DFT results

We ran r2SCAN+rVV10 on Cs₂Ac₂ZrSe₆ in C2/m, no. 12 and found that its d_NN(Zr–Se) is 2.73 Å, its d_NN(Ac–Se) is 3.09 Å and its d_NN(Cs–Se) is 3.58 Å.
When Nb₂Te₃O₁₁ in P2₁2₁2, no. 18 is calculated with r²SCAN, the d_NN(Nb–O) is 1.80 Å and the d_NN(Te–O) is 1.87 Å.
We ran r2SCAN+rVV10 on PaSe₂S in P2₁/m, no. 11 and found that its closest Se–Se contact distance is 2.66 Å and its d_NN(Pa–S) is 2.76 Å.
We ran r²SCAN on YAu₂Zn in Fm-3m, no. 225 and found that its d_NN(Au–Zn) is 2.94 Å and its d_NN(Y–Au) is 2.94 Å.
We ran r2SCAN+U+rVV10 on Li₄VI₆F in Cm, no. 8 and found that its d_NN(Li–F) is 1.86 Å and its d_NN(V–I) is 2.75 Å.
When Ce₄NpO₁₀ in I4/mmm, no. 139 is calculated with r²SCAN, the d_NN(Np–O) is 2.34 Å and the d_NN(Ce–O) is 2.35 Å.
When Tutton salt Rb₂Ni(SeO₄)₂·6H₂O is calculated with r2SCAN+U, the d_NN(H–O) is 0.98 Å, the d_NN(Se–O) is 1.64 Å, the d_NN(Ni–O) is 2.03 Å and the d_NN(Rb–O) is 2.88 Å.
We ran r²SCAN on Sc₅MgAg₆ in Immm, no. 71 and found that its d_NN(Sc–Ag) is 2.93 Å and its d_NN(Mg–Ag) is 2.96 Å.
When Ca₂AgN in R3m, no. 160 is calculated with r²SCAN, the d_NN(Ca–N) is 2.41 Å and the d_NN(Ca–Ag) is 3.19 Å.
When CaZn₆Si₂ in P4/mmm, no. 123 is calculated with r²SCAN, the closest Si–Si contact distance is 2.41 Å, the d_NN(Zn–Si) is 2.50 Å, the closest Zn–Zn contact distance is 2.71 Å and the d_NN(Ca–Si) is 3.10 Å.
We ran r²SCAN on MnNb₄C₂S₄ in P2/m, no. 10 and found that its d_NN(Nb–C) is 2.20 Å and its d_NN(Mn–S) is 2.49 Å.
When Na2PbMnCl6 in R3 is calculated with r2SCAN+U+rVV10, the d_NN(Mn–Cl) is 2.52 Å, the d_NN(Na–Cl) is 2.70 Å and the d_NN(Pb–Cl) is 2.82 Å.
When C₁₄H₁₅N₃S in P-1, no. 2 is calculated with r2SCAN+rVV10, the d_NN(H–N) is 1.02 Å, the d_NN(C–H) is 1.08 Å, the d_NN(C–N) is 1.29 Å, the closest C–C contact distance is 1.37 Å and the d_NN(C–S) is 1.68 Å.
When La₉ScSn₂ in P4/mmm, no. 123 is calculated with r²SCAN, the closest La–La contact distance is 3.56 Å, the d_NN(La–Sn) is 3.57 Å and the d_NN(La–Sc) is 3.59 Å.
When Hf4ZrRh in P4/mmm is calculated with r²SCAN, the d_NN(Hf–Rh) is 2.81 Å, the closest Hf–Hf contact distance is 3.08 Å and the d_NN(Hf–Zr) is 3.21 Å.
When CsNaSiF₆ in P312, no. 149 is calculated with r²SCAN, the d_NN(Si–F) is 1.70 Å, the d_NN(Na–F) is 2.29 Å and the d_NN(Cs–F) is 2.99 Å.
We ran r²SCAN on Bi₆PuO₁₂ in R-3, no. 148 and found that its d_NN(Pu–O) is 2.05 Å and its d_NN(Bi–O) is 2.16 Å.
We ran r²SCAN on ZrCuAl₂ in P4/mmm, no. 123 and found that its d_NN(Cu–Al) is 2.83 Å and its d_NN(Zr–Al) is 2.83 Å.
We ran r²SCAN on CaAl₂O₄ in P2₁, no. 4 and found that its d_NN(Al–O) is 1.74 Å and its d_NN(Ca–O) is 2.31 Å.
When YSc₃Pd₄ in P4/mmm, no. 123 is calculated with r²SCAN, the d_NN(Sc–Pd) is 2.85 Å and the d_NN(Y–Pd) is 2.95 Å.
We ran r2SCAN+U on Rb2UBr6 in Fm-3m and found that its d_NN(U–Br) is 2.78 Å and its d_NN(Rb–Br) is 3.90 Å.
When Mo₂Ir₃B₅ in Imm2, no. 44 is calculated with r²SCAN, the closest B–B contact distance is 1.78 Å, the d_NN(Ir–B) is 2.16 Å and the d_NN(Mo–B) is 2.20 Å.
When Pd₃Sn₂Ge in P2₁/m, no. 11 is calculated with r²SCAN, the d_NN(Pd–Ge) is 2.51 Å and the d_NN(Pd–Sn) is 2.66 Å.
When Nb₄CS₅ in C2/m, no. 12 is calculated with r²SCAN, the d_NN(Nb–C) is 2.12 Å and the d_NN(Nb–S) is 2.44 Å.